Calculated properties

## orthorhombic Ni3Co4Ru (space group #47)
GGA-PBEsol results
remark: another spin order may be lower
total magnetic moment: 7.59 μB per formula unit